Calculated properties

compound & space group & theory & remark & result \\
\hline
chalcopyrite GaAlP$_2$ & - & vdW-DF3-opt1 & - & cell volume 326.5 Å³; number of formula units Z 4 \\
titanite-type CaSi$_2$O$_5$ & - & DFT-r2SCAN & - & unit cell volume 321.3 Å³; number of formula units Z 4 \\
Li$_2$TeO$_3$ & Cmc2$_1$ & r2SCAN+rVV10 & - & unit cell volume (Z = 4) 310.3 Å³ \\
Fe$_2$(OH)$_3$Cl & P$\bar{1}$ & DFT-r2SCAN & - & unit-cell volume (18 atoms) 201.8 Å³ \\
AlSc2In & Pmmm & DFT-PBEsol & - & cell volume V (4 atoms) 80.88 Å³ \\
Cs3RbLi2In2I12 & R3m & DFT-r2SCAN & - & cell volume V (hexagonal axes) 2530 Å³; number of formula units Z 3; volume per atom 42.17 Å³ \\
Mn$_3$Sn$_2$Al & Cmmm & r2SCAN+rVV10 & not the ground state & cell volume V 203.4 Å³; number of atoms in the cell 12; volume per atom 16.95 Å³ \\
NiAs-type PtSn & P6$_3$/mmc & PBEsol+SOC & - & cell volume 80.00 Å³; number of atoms in the cell 4 \\
MgLu$_2$In & Fm$\bar{3}$m & vdW-DF-cx & - & unit cell volume (16 atoms) 384.4 Å³; volume per atom 24.02 Å³ \\
Na$_2$SnBi$_5$ & I4/mmm & DFT-r2SCAN & - & volume of the unit cell (16 atoms) 471.2 Å³; volume per atom 29.45 Å³ \\
MnOF & Imma & r2SCAN+U & - & unit cell volume 149.5 Å³; number of atoms in the cell 12 \\
Zn$_2$InGa$_3$O$_8$ & R$\bar{3}$m & PET-OMAD-S (machine-learned potential) & - & cell volume V (hexagonal axes) 460.3 Å³; number of atoms in the cell 42 \\
CmPtAl & Pnma & DFT-r2SCAN & - & unit cell volume 243.4 Å³; number of atoms in the cell 12 \\
RbHfNF2 & I4/mmm & DFT-PBE & - & cell volume 655.2 Å³; number of atoms in the cell 40 \\
Zr$_3$Ta$_2$Ga$_3$C & P4/mmm & DFT-r2SCAN & - & unit cell volume 154.8 Å³; number of formula units Z 1 \\
Zr4NiPd3Bi4 & Fmm2 & r2SCAN+D3(BJ) & - & volume of the conventional unit cell (Z = 4) 1126 Å³ \\
Ga$_6$Sn$_2$GeSe$_9$ & P31m & r2SCAN+rVV10 & - & volume of the unit cell (18 atoms) 477.0 Å³ \\
B2 FeTi & - & PET-OMat-S (machine-learned potential) & - & volume of the conventional unit cell (2 atoms) 25.77 Å³ \\
CaPd$_5$ & P6/mmm & DFT-PBEsol & - & cell volume V 104.8 Å³; number of atoms in the cell 6 \\
Ba$_2$PCl & R$\bar{3}$m & r2SCAN+rVV10 & - & volume of the unit cell (hexagonal axes, Z = 3) 417.5 Å³; volume per atom 34.79 Å³ \\
Mg$_3$CdO$_4$ & Pm$\bar{3}$m & PBE+D3(BJ) & - & cell volume V 86.37 Å³; number of formula units Z 1 \\
SiGe & P3m1 & Tersoff (force field) & - & unit cell volume 255.3 Å³; number of atoms in the cell 12 \\
BaSrGe2S6 & P-6m2 & DFT-PBEsol & - & conventional cell volume 222.8 Å³; number of atoms in the cell 10; volume per atom 22.28 Å³ \\
CdHgSe$_2$ & P$\bar{4}$m2 & r2SCAN+rVV10 & - & unit-cell volume (4 atoms) 115.6 Å³ \\